Simulation summary

Q: What does r²SCAN give for MgV2Se4 in C2/m?
A: The B/G is 1.64, the longitudinal wave speed c_L is 4.78 km/s, the shear sound velocity is 2.77 km/s, the mean sound velocity v_m is 3.08 km/s, the θ_Debye is 334 K and the κ_L,min is 0.77 W m⁻¹ K⁻¹.

Q: What does HSE06 give for interstitial N in amorphous Si4O5N2 (mean over sites) (remark: this method missed its lab check in oxides; a learned potential made the glass; HSE06 spreads holes too much in silica; only 1 of 6 sites gave a value)?
A: The E_t − E_V, vertical transition -2 → -1 is 1.26 eV and the E_CBM − ε_vert(-2→-1) is 4.07 eV.

Q: What does HSE06 give for interstitial O (Oᵢ) in pseudobrookite magnesium dititanate?
A: The transition level (-2/0) above E_v is 3.17 eV and the transition level (-2/0) below E_c is 1.31 eV.

Q: What does DD-RSH-CAM give for a missing Ta atom (v_Ta) in InO₆Sr₂Ta in C2/m, #12 (remark: further charges may be stable)?
A: The transition level (-1/+1) above E_v is 2.51 eV, the transition level (-1/+1) below E_c is 4.59 eV, the transition level (-3/-1) above E_v is 3.15 eV and the transition level (-3/-1) below E_c is 3.96 eV.

Q: What does r²SCAN give for AgAu6Zn5 in Cmmm?
A: The Fermi-level DOS including spin-orbit effects is 0.23 per eV per atom.

Task: estimate the SevenNet-0 (machine-learned potential) result for Cd2Zn3Se3Te2 in R3m.
Answer: softest optical mode frequency at q = 0 (negative if unstable) 25.63 cm-1

Q: What does r²SCAN give for CoNi3Pt in P21/m?
A: The Fermi-level DOS including spin-orbit effects is 1.19 per eV per atom and the cohesion energy calculated with SO coupling is 4.71 eV per atom.

Task: estimate the r²SCAN result for amorphous Ga39Zn33In28 oxide (remark: a learned potential made the glass).
Answer: dielectric constant κ (static) 13.749

Task: estimate the r²SCAN result for Y3Ni2 in R-3.
Answer: intraband plasma frequency 1.71 eV, square root of the mean-square Fermi velocity 1.54 ×10⁵ m/s, ρ·λ 28.0 ×10⁻¹⁶ Ω m², smallest intraband plasma frequency 1.64 eV, largest principal value of ω_p 1.84 eV and resistivity × MFP along the best axis 24.8 ×10⁻¹⁶ Ω m²

Q: What does PBEsol give for Ga₂MgZr in P4/mmm, #123 (remark: without LO-TO splitting)?
A: The maximum zone-center phonon frequency (no LO-TO splitting) is 304 cm-1.

Task: estimate the r²SCAN result for CrHgIrO₆ in C2, #5.
Answer: NN Cr–O separation 1.87 Å, NN Ir–O separation 1.90 Å and NN Hg–O separation 2.18 Å

Task: estimate the r²SCAN result for Sc₆YZr in P6̄m2, #187.
Answer: interstitial electron count per f.u. 0.28

Task: estimate the r²SCAN result for Ti2FeRh5B2 in P4/mbm.
Answer: bulk modulus 234 GPa

Q: What does r²SCAN give for Hf5ZrRu6 in Cmmm?
A: The Hf 5d orbital occupancy per atom is 2.8, the occupied Hf 5d band center relative to the Fermi level is -3.11 eV, the Zr 4d orbital occupancy per atom is 2.9, the occupied Zr 4d band center relative to the Fermi level is -3.09 eV, the Ru 4d orbital occupancy per atom is 7.4 and the occupied Ru 4d band center relative to the Fermi level is -2.93 eV.

Task: estimate the r²SCAN result for CuO₆Tm₃ in P1̄, #2.
Answer: electron DOS effective mass 2.6 m0, effective density of states at the conduction band edge at 300 K 1e+20 per cm³, energy difference between the first and second conduction bands 4.71 eV, m_h* 1.5 m0, m_h* (DOS) 6.2 m0 and effective density of states in the valence band at 300 K 3.9e+20 per cm³

Q: What does r²SCAN give for La2NiAuN in P4/mmm?
A: The DOS at the Fermi level is 0.77 per eV per atom.

Task: estimate the r2SCAN+U result for MgNi₂O₄ in Cmcm, #63.
Answer: intraband plasma frequency 2.07 eV, square root of the mean-square Fermi velocity 2.82 ×10⁵ m/s, ρ·λ 34.3 ×10⁻¹⁶ Ω m², smallest intraband plasma frequency 1.31 eV, largest principal value of ω_p 2.63 eV and resistivity × MFP along the best axis 22.1 ×10⁻¹⁶ Ω m²

Experimentally, BiNiO3 (P-1) has a Curie temperature of 290 K (perovskite) and a Curie-Weiss temperature of -262 K (perovskite).
Task: estimate the r²SCAN result for BiNiO3 in P-1.
Answer: Curie temperature 252 K, MFA critical temperature T_c 349 K, Weiss temperature θ_W -337 K and spin wave (SW) bandwidth W_SW 106 meV

Task: estimate the r²SCAN result for K₂O₄OsRb₂ in C2/m, #12.
Answer: NN Os–O separation 1.90 Å, NN K–O separation 2.63 Å and NN Rb–O separation 2.86 Å

Task: estimate the r2SCAN+U result for manganese(III) fluoride in P1̄, #2.
Answer: average Mn Bader charge 2.09 e and average F Bader charge -0.70 e

Task: estimate the HSE06+SOC result for electron transport in La₄O₄SSe₂ in Amm2, #38.
Answer: S at carrier concentration 1e+18 cm⁻³ and T = 300 K -468 μV K⁻¹, S at carrier concentration 1e+19 cm⁻³ and T = 300 K -275 μV K⁻¹, S at carrier concentration 1e+20 cm⁻³ and T = 300 K -121 μV K⁻¹ and S at carrier concentration 1e+21 cm⁻³ and T = 300 K -37 μV K⁻¹

Task: estimate the r2SCAN+rVV10 result for Ba3Ge2N2 in P21/m.
Answer: avg. Bader vol. (Ba) 28.1 Å^3, avg. Bader vol. (Ge) 29.9 Å^3 and avg. Bader vol. (N) 17.4 Å^3

Task: estimate the HSE06 result for LuO₃V perovskite (under 10 GPa).
Answer: magnetic moment 0.40 μ_B/atom

Task: estimate the r2SCAN+rVV10 result for BiIn₃Te₄ in Immm, #71.
Answer: DOS at the Fermi level 0.59 per eV per atom

Task: estimate the HSE06 result for O incorporated on the P sublattice (O_P) in Fe₂MoP₁₂ in Pbcn, #60 (8d site (0.09, 0.44, 0.36)).
Answer: donor level (0/+1) above E_v 0.50 eV and donor level (0/+1) below E_c 0.14 eV

Task: estimate the r2SCAN shifted to the HSE06 gap result for Ca₃Na₃O₈Os in R3̄m, #166.
Answer: computed excess of the optical onset over the energy gap 0.06 eV, photon energy at which the direct absorption coefficient reaches 10 μm⁻¹ 1.30 eV, 589 nm absorption coefficient due to k-conserving transitions 8.1 per μm and maximum theoretical PV efficiency for a 0.5-micrometer-thick absorber (direct absorption only) 24.7 %

Q: What does BEEF-vdW give for W in Pm-3n (+1% uniaxial strain along [110])?
A: The softest optical mode frequency at q = 0 (negative if unstable) is 96.56 cm-1.

Task: estimate the r²SCAN result for Ni3ScF15 in C2 (no spin).
Answer: ρ_calc 3.83 g/cm3 and crystal binding energy relative to isolated atoms 3.71 eV per atom

Task: estimate the r²SCAN result for Mg3TiAg4 in P4/mmm (on the lattice of Mg3ScAg4).
Answer: average DOS within approximately ±0.2 eV of the Fermi level 0.588 states/eV per atom

Task: estimate the r²SCAN result for the (111) Rh₃V surface in Pm3̄m, #221 (terminated by Rh3V over Rh3V).
Answer: isotropic surface stress f (tensile positive) 1.8 N/m

Q: What does r2SCAN, for the best-conducting or the mean polarisation give for InTa₂Ti₂ in I4/mmm, #139 (remark: above a zero of ε1 at 0.99 eV that is too damped to count)?
A: The lowest plasmon energy ħω_p (highest-conductivity or averaged polarization) is 18.79 eV.

Task: estimate the r2SCAN+rVV10 result for Ag₂SiTe₄Zn in I4̄2m, #121.
Answer: bulk modulus B_0 50 GPa